First-principles data

CdMn₂I₆ (C2/m, #12) by r2SCAN+U+rVV10 -> monolayer ionization potential 6.52 eV, single-layer electron affinity 3.78 eV, layer thickness between outermost atomic planes 9.04 Å, interlayer d-spacing of the bulk 11.36 Å, closest interlayer contact distance 4.10 Å